{"compound": "hexagonal SrAg₅ (101̄0) on top of trigonal praseodymium oxysulfide (0001)", "method": "r²SCAN+rVV10", "remark": "this method failed a lab check: work of separation", "ideal work of separation [J/m2]": 0.804}
{"compound": "Li₈TaNb₇O₂₄", "space_group": "R3", "method": "r²SCAN", "ordinary refractive index": 2.224, "refractive index n_c (E ∥ c)": 2.177}
{"compound": "BaSi₇P₁₀", "space_group": "P1", "system": "H interstitial", "method": "HSE06", "transition level ε(+/0) measured from the VBM [eV]": 1.35, "transition level ε(+/0) measured down from the CBM [eV]": 0.03, "transition level ε(0/-) measured from the VBM [eV]": 1.38, "transition level ε(0/-) measured down from the CBM [eV]": 0.00}
{"compound": "Zr3Sb", "space_group": "I-4", "system": "(100) surface, ending in Zr over Sb", "method": "r²SCAN", "average surface stress (f_xx + f_yy)/2 (positive in tension) [N/m]": 0.7}
{"compound": "LiAgB₂S₄", "space_group": "I4̄", "system": "+2.25% shear strain between [110] and [001]", "method": "TPSSh", "theoretical minimum direct energy gap [eV]": 3.240}
{"compound": "Ca₂RhPt₃Ga₄", "space_group": "P4̄m2", "method": "r²SCAN", "K_0 [GPa]": 118}
{"compound": "BaZnHgGa₂", "space_group": "Imm2", "method": "r²SCAN", "K_0 [GPa]": 50}
{"compound": "NaIF₆", "space_group": "R3̄", "method": "PBEsol", "density [g/cm^3]": 3.124}
{"compound": "MgNi₃Al₂", "space_group": "P4/mmm", "method": "r²SCAN", "color coordinate L*": 72, "colour parameter a*": 6, "b* value": -4, "C*": 7}
{"compound": "Zr₂Ta₄Zn₃C₃", "space_group": "C2/c", "method": "r²SCAN", "E_f [eV per atom]": -0.59}
{"compound": "Cs₂ScAlTe₄", "space_group": "C2", "system": "+3% biaxial strain in the (001) plane, other dimensions held", "method": "LDA", "total energy per atom referenced to zero strain [meV per atom]": 6.412, "half-trace of the in-plane stress tensor (compression negative) [GPa]": 0.840}
{"compound": "Na2MnSnCl6", "space_group": "R3", "method": "r²SCAN+U+rVV10", "E_f [eV per atom]": -1.63}